formula & symmetry & theory & remark & total magnetic moment per atom [μ_B/atom] \\
\hline
Br1 Cl1 F1 Rb1 & Cm & r2SCAN+rVV10 & - & 0.00 \\
Cs4SnCl6 & R-3c & DFT-r2SCAN & - & 0.00 \\
Al2 Fe3 & R3̄m & DFT-r2SCAN & - & 1.06 \\
Fe2 Ir3 Mn2 Ni1 & P4mm & DFT-r2SCAN & - & 0.04 \\
Ba1 O8 Tl4 V2 & P4₂/mnm & r2SCAN+rVV10 & - & 0.00 \\
Mg1 N1 Ni1 & P4₂/mmc & DFT-PBE & - & 0.00 \\
Te4 Zn3 & C2 & r2SCAN+rVV10 & - & 0.00 \\
As2 Na1 Sn1 Zn4 & P6̄m2 & DFT-r2SCAN & - & 0.00 \\
Mo2 Se6 W1 & P6̄m2 & r2SCAN+D4 & - & 0.00 \\
Cs1 Fe1 O8 W2 & P3̄m1 & r2SCAN+U & - & 0.00 \\
B1 In2 La1 Ru2 & P4/mmm & DFT-r2SCAN & - & 0.00 \\
K5BN2Cl2 & Immm & DFT-r2SCAN & - & 0.00 \\
ordered Ba₀.₅Sr₀.₅TcO₃ & P4/mmm & DFT-HSE06 & - & 0.00 \\
Ag1 C2 Li1 & P6̄m2 & r2SCAN+D4 & - & 0.00 \\
Bi1 La2 Na1 O6 & P2₁/c & DFT-r2SCAN & - & 0.00 \\
Cu2 Li4 Se3 & C2/m & r2SCANh & - & 0.00 \\
orthorhombic perovskite NdScO₃ & - & DFT-r2SCAN & 4f moments left out & 0.00 \\
Nb6 O1 Sr1 & P4/nmm & r2SCAN+rVV10 & - & 0.00 \\
Cu1 Ga1 Mg1 & P6̄2m & DFT-r2SCAN & - & 0.00 \\
Be1 P2 & I4₁/amd & DFT-HSE06 & - & 0.00 \\
La3 Sn1 & Pm3̄m & r2SCAN+rVV10 & - & 0.00 \\
Ba1 Na2 O4 Ti1 & I4̄2m & DFT-r2SCAN & - & 0.00 \\
Li4 Mo1 O5 & P1̄ & r2SCAN+rVV10 & - & 0.00 \\
RbIn(OH)4 & I-4 & DFT-r2SCAN & - & 0.00 \\